DFT results

## PRe (P-6m2, no. 187)
r²SCAN results
total spin moment: 0.00 μB per formula unit

## InO4Pa (C2/c, no. 15)
r²SCAN results
total magnetic moment per formula unit: 0.00 μB

## AgMg2NiFe2O4(BO3)2 (Pbam)
r²SCAN+U results
magnetic moment per formula unit: 0.00 μB

## KMn3CuP3 (Pmmn)
r²SCAN results
total spin moment: 0.00 μB/formula unit

## Fe2LuO4 (Pm, no. 6)
r²SCAN+U results
net moment per formula unit: 0.00 μB

## manganese selenide (P-3m1, no. 164)
rev-vdW-DF2 results
remark: not the ground state
net magnetic moment: 2.37 μB/formula unit

## RbSbZn (P6_3/mmc, no. 194)
r²SCAN+rVV10 results
total magnetic moment: 0.00 μB per formula unit

## CuVO2(OH)2 (C2/c)
r²SCAN+rVV10 results
magnetic moment: 0.00 μB per formula unit

## MgSe4Zn3 (P-43m, no. 215)
r²SCAN+rVV10 results
net magnetisation per formula unit: 0.00 μ_B

## cesium lithium molybdate (F-43m, no. 216)
GGA-PBE results
net magnetic moment: 0.00 μB/formula unit

## AsKMn (P4/nmm, no. 129)
r²SCAN+rVV10 results
magnetic moment per formula unit: 0.00 μB

## C2N4NaTi (Pbcn, no. 60)
r²SCAN results
net magnetic moment: 1.00 μB per formula unit

## InMg2N (P6_3/mmc, no. 194)
r²SCAN results
magnetic moment: 0.00 μB/formula unit

## ZnSeO3 (Pnma)
r²SCAN+rVV10 results
total magnetic moment per formula unit: 0.00 μB

## Co2PaSi2 (P4/nmm, no. 129)
r²SCAN results
magnetic moment: 0.00 μB per formula unit

## F6HfSn (Fm-3m, no. 225)
r²SCAN results
total magnetic moment: 0.00 μB/formula unit

## cubic sodium thioantimonate
r²SCAN results
net magnetisation per formula unit: 0.00 μ_B

## CoKNaO3 (Cmcm, no. 63)
r²SCAN+U results
magnetic moment per formula unit: 0.00 μB

## RhSbZn (F-43m, no. 216)
r²SCAN+rVV10 results
total magnetic moment: 0.00 μB/formula unit

## lithium ruthenate (Immm, no. 71)
PBEsol+SOC results
remark: another spin order may be lower
total magnetic moment: 1.13 μB per formula unit

## F6MgPd (R-3, no. 148)
GGA-PBE results
magnetic moment per formula unit: 0.00 μB

## As4CdGa4S (R3m, no. 160)
r²SCAN results
magnetic moment per formula unit: 0.00 μB

## K2HgSnTe4 (I-42m)
r²SCAN+rVV10 results
total magnetic moment: 0.00 μB per formula unit

## MnRuTa2 (P4/mmm, no. 123)
r²SCAN results
total magnetic moment per formula unit: 0.00 μB